Simulation summary

PET-OMAD-S (machine-learned potential) run on Sn2S3Te (R-3m) finished: volume of the unit cell (hexagonal axes, 36 atoms) = 904.4 Å³
DFT-PBEsol run on ZB GaAs finished: volume of the unit cell (8 atoms) = 181.4 Å³, volume per atom = 22.68 Å³
DFT (r2SCAN) run on CaAgBi (Pnnm, no. 58) finished: cell volume (Z = 4) = 323.8 Å³, volume per atom = 26.98 Å³
DFT (r2SCAN) run on GeSi7 (P-43m, no. 215) finished: conventional cell volume = 163.5 Å³, number of formula units Z = 1
HSE06+D3 run on MgSe (P63/mmc, no. 194) finished: unit cell volume (Z = 2) = 93.80 Å³, volume per atom = 23.45 Å³
PET-OMAD-S (machine-learned potential) run on In2BPSb2 (I-4m2, no. 119) finished: unit cell volume (12 atoms) = 304.6 Å³
optPBE-vdW run on Ti3Ir2NiInAl2 (Amm2, no. 38) finished: volume of the conventional unit cell (Z = 2) = 282.4 Å³
DFT-PBEsol run on Ca3Cd (P42/n) finished: cell volume V (Z = 8) = 1093 Å³, volume per atom = 34.16 Å³